1. orthorhombic AuPtRuV (space group Pmmm): PBEsol+DMFT electronic specific heat coefficient Cel/T 20.928 mJ/(mol K²)